First-principles data

At the r2SCAN+rVV10 level, a fcc Au (111)/zinc-blende ZnTe (110) stack shows a d_min (film–substrate) of 2.60 Å and an interface dipole of 0.742 eV.